PET-OMat, harmonic, on a structure that the potential relaxed and DFT didn't gives InCr2BS6 in Pnma a MLIP ratio of the top to the bottom of the first phonon gap (1 if gapless) of 1.05, a MLIP zero-point energy E_ZPE of 49.8 meV atom⁻¹ and a S_vib (298 K, MLIP) of 247 J/(mol K).